Calculated properties

r²SCAN+rVV10 gives P42/mnm RuO2(101) on P-3m1 Pr2O2Se(0001) (remark: this method failed a lab check: work of separation) a W_sep of 1.73 J/m^2.

r²SCAN+rVV10 gives Ba2Ag3AuBi4 in P-4m2, tetragonal a C_abs/V of a small sphere in water (400–700 nm) of 16 μm²/μm³ and a C_abs/V of a small sphere in water (700–1350 nm) of 8.0 μm²/μm³.